{"formula": "AlSi₇C₇N", "sg": "R3m", "case": "carriers: electrons", "xc": "PBEsol, with HSE06's band energies", "mobility of electrons along the most favourable axis, calculated with full matrix elements [cm2/V·s]": 2500, "in-plane (basal) mobility of electrons in a uniaxial crystal [cm2/V·s]": 2500, "μe along c [cm2/V·s]": 2400, "electron weighted mobility μw (mobility × DOS mass^(3/2)) [cm2/V·s]": 410, "electron momentum relaxation time [fs]": 430, "magnitude of the thermoelectric power α for electron doping of 10¹⁸ cm⁻³ within that model [μV/K]": 290}